{"compound": "dicalcium silicide", "space_group": "Fm-3m", "method": "hybrid DFT (HSE06)", "calculated band gap [eV]": 1.02, "measured": "Ca2Si (Pnma): band gap 0.9 eV (298 K)"}
{"compound": "ordered Li₀.₅Na₀.₅BiTe₂", "space_group": "P2/m", "method": "DFT (LDA)", "calculated band gap [eV]": 0.98}
{"compound": "PON₉", "space_group": "P2₁/c", "method": "hybrid DFT (HSE06)", "calculated band gap [eV]": 5.42}
{"compound": "RbZn₄P₃", "space_group": "R-3m", "method": "DFT (PBEsol)", "calculated band gap [eV]": 0.26}